| compound | space group | functional | remark | result |
|---|---|---|---|---|
| monoclinic KAu2BiP2 | No. 15 | r²SCAN+rVV10 | - | net moment 0.00 μB/formula unit |
| hexagonal dicobalt boride (Co2B) | No. 194 | PBEsol | another spin order may be lower | magnetic moment per formula unit 1.38 μB |
| rhombohedral InGe6Te8 | No. 148 | optB88-vdW | - | total spin moment 0.00 μB/formula unit |
| orthorhombic Sr2Au9Zn3 | No. 21 | r²SCAN+rVV10 | - | total magnetic moment per formula unit 0.00 μB |
| orthorhombic La5Sn2Ge | No. 55 | r2SCAN | - | total magnetic moment 2.73 μB/formula unit |
| tetragonal NiMn | No. 123 | LAK | - | magnetic moment 0.09 μB per formula unit |
| trigonal Ta2ReS4Se2 | No. 156 | optB88-vdW | - | net moment per formula unit 0.24 μB |
| orthorhombic RuCo6 | No. 63 | PBE | another spin order may be lower | net magnetic moment 9.02 μB/formula unit |